crystal & symmetry & case & method & result \\
\hline
Tm3Ru4Ge13 & Pm-3n & 99Ru Mössbauer spectrum & r2SCAN meta-GGA & ruthenium isomer shift referenced to metallic ruthenium -0.34 mm/s; Ru quadrupole coupling constant 0.15 mm/s; zz component of the Ru electric-field-gradient tensor in its principal axis system 1.94 ×10²¹ V/m²; EFG asymmetry (Ru) 0.00 \\
CaRuGe & P4/nmm & 99Ru Mössbauer spectrum & r2SCAN meta-GGA & ruthenium isomer shift referenced to metallic ruthenium -0.46 mm/s; Ru quadrupole coupling constant 0.62 mm/s; zz component of the Ru electric-field-gradient tensor in its principal axis system 8.05 ×10²¹ V/m²; EFG asymmetry (Ru) 0.00 \\
orthorhombic RuCr3Nb4 & #47 & 99Ru Mössbauer parameters & r2SCAN meta-GGA & ruthenium isomer shift referenced to metallic ruthenium 0.14 mm/s; Ru quadrupole coupling constant 0.35 mm/s; zz component of the Ru electric-field-gradient tensor in its principal axis system 4.57 ×10²¹ V/m²; EFG asymmetry (Ru) 0.05 \\
monoclinic Ru2Ba2Ge2N & #12 & 99Ru Mössbauer parameters & r2SCAN meta-GGA & ruthenium isomer shift referenced to metallic ruthenium -0.21 mm/s; Ru quadrupole coupling constant 0.10 mm/s; zz component of the Ru electric-field-gradient tensor in its principal axis system 1.31 ×10²¹ V/m²; EFG asymmetry (Ru) 0.85 \\
cubic ZnPtRuMn & #216 & 99Ru Mössbauer parameters & r2SCAN meta-GGA & ruthenium isomer shift referenced to metallic ruthenium -0.51 mm/s; Ru quadrupole coupling constant -0.04 mm/s; zz component of the Ru electric-field-gradient tensor in its principal axis system -0.52 ×10²¹ V/m²; EFG asymmetry (Ru) 0.00 \\
hexagonal Ru3Sc3As2P & #189 & 99Ru Mössbauer parameters & r2SCAN meta-GGA & ruthenium isomer shift referenced to metallic ruthenium -0.47 mm/s; Ru quadrupole coupling constant 0.07 mm/s; zz component of the Ru electric-field-gradient tensor in its principal axis system 0.92 ×10²¹ V/m²; EFG asymmetry (Ru) 0.12 \\
cubic AlOsRuTa & #216 & 99Ru Mössbauer parameters & r2SCAN meta-GGA & ruthenium isomer shift referenced to metallic ruthenium -0.30 mm/s; Ru quadrupole coupling constant 0.00 mm/s \\
RuSe2Br6 & C2/m & 99Ru Mössbauer spectrum & r2SCAN+rVV10 & ruthenium isomer shift referenced to metallic ruthenium -0.68 mm/s; Ru quadrupole coupling constant -0.77 mm/s; zz component of the Ru electric-field-gradient tensor in its principal axis system -9.97 ×10²¹ V/m²; EFG asymmetry (Ru) 0.05 \\
tetragonal Ru2HoGe2 & #139 & 99Ru Mössbauer parameters & r2SCAN meta-GGA & ruthenium isomer shift referenced to metallic ruthenium -0.45 mm/s; Ru quadrupole coupling constant 0.35 mm/s; zz component of the Ru electric-field-gradient tensor in its principal axis system 4.54 ×10²¹ V/m²; EFG asymmetry (Ru) 0.00 \\
orthorhombic Ru2MgY2 & #71 & 99Ru Mössbauer parameters & r2SCAN meta-GGA & ruthenium isomer shift referenced to metallic ruthenium 0.14 mm/s; Ru quadrupole coupling constant 0.20 mm/s; zz component of the Ru electric-field-gradient tensor in its principal axis system 2.52 ×10²¹ V/m²; EFG asymmetry (Ru) 0.52 \\
Y6RuCu5 & Cmmm & 99Ru Mössbauer spectrum & r2SCAN meta-GGA & ruthenium isomer shift referenced to metallic ruthenium 0.07 mm/s; Ru quadrupole coupling constant 0.11 mm/s; zz component of the Ru electric-field-gradient tensor in its principal axis system 1.46 ×10²¹ V/m²; EFG asymmetry (Ru) 0.38 \\
tetragonal RuScLa & #129 & 99Ru Mössbauer parameters & r2SCAN meta-GGA & ruthenium isomer shift referenced to metallic ruthenium 0.13 mm/s; Ru quadrupole coupling constant 1.21 mm/s; zz component of the Ru electric-field-gradient tensor in its principal axis system 15.6 ×10²¹ V/m²; EFG asymmetry (Ru) 0.00 \\